Crystal	Space group	Method	Remark	Result
AlIn3Sb4	P-43m	r²SCAN	-	conventional cell volume 269.0 Å³; number of formula units Z 1; volume per atom 33.63 Å³
NaBa4Ta3O12	Im-3m	MACE-MPA-0 (machine-learned potential)	-	conventional cell volume 589.1 Å³; number of atoms in the cell 40
MoCr5Rh6	P2/m	r²SCAN	-	conventional cell volume (Z = 1) 165.4 Å³
Sc3CoPd2Ag3Zn3	Imm2	r²SCAN	-	conventional cell volume (Z = 2) 390.7 Å³
KLaHfTiO6	F-43m	SevenNet-l3i5 (machine-learned potential)	-	conventional cell volume (Z = 4) 523.6 Å³
Mg2HgZnSeTe3	Pmm2	LDA	-	conventional cell volume (8 atoms) 235.5 Å³
YCoNiB2	I-4m2	r²SCAN	-	conventional cell volume 117.1 Å³; number of atoms in the cell 10; volume per atom 11.71 Å³
Pd8Sb2Te	C2/m	r²SCAN	-	conventional cell volume 376.6 Å³; number of formula units Z 2
Ag3MoO3F3	R3	r²SCAN	-	conventional cell volume (hexagonal axes, Z = 3) 416.1 Å³
Cd2Zn2S3Se	Pmm2	PET-MAD-S 1.6+D3(BJ) (machine-learned potential)	-	conventional cell volume 181.9 Å³; number of atoms in the cell 8
InGaPAs	Pmm2	PBEsol	-	conventional cell volume 95.85 Å³; number of formula units Z 1; volume per atom 23.96 Å³
Nb4O5	Cmmm	r²SCAN	-	conventional cell volume 221.8 Å³; number of formula units Z 2
KSc2PS2	R-3m	r2SCAN+rVV10	-	conventional cell volume (hexagonal axes, Z = 3) 387.7 Å³
PdSeS	P21/c	PBEsol	-	conventional cell volume (Z = 4) 242.7 Å³
In4AlN4As	Imm2	PBEsol	-	conventional cell volume (Z = 2) 330.7 Å³
PdIrGeSi	Cmmm	optPBE-vdW	-	conventional cell volume 247.2 Å³; number of formula units Z 4; volume per atom 15.45 Å³
CuNiZn2Ge	P2/m	r2SCAN+rVV10	-	conventional cell volume 137.2 Å³; number of atoms in the cell 10; volume per atom 13.72 Å³
IBr	Cmcm	PET-MAD-S 1.6+D3(BJ) (machine-learned potential)	-	conventional cell volume 296.5 Å³; number of formula units Z 4
Li2Fe2MoO5	Cm	r2SCAN+U	-	conventional cell volume 195.4 Å³; number of atoms in the cell 20
SnIn4Se7	P-3m1	rev-vdW-DF2	doubtful	conventional cell volume (12 atoms) 310.1 Å³
Ag3Cl2Br	Immm	revPBE	-	conventional cell volume (12 atoms) 297.8 Å³
PtAl3	Cmcm	HSE06	-	conventional cell volume 239.8 Å³; number of atoms in the cell 16; volume per atom 14.99 Å³
MgTiSiO5	Cc	r²SCAN	-	conventional cell volume (32 atoms) 355.5 Å³
AgCuAs2Te2	Pmn21	r2SCAN+D4	-	conventional cell volume (Z = 2) 317.0 Å³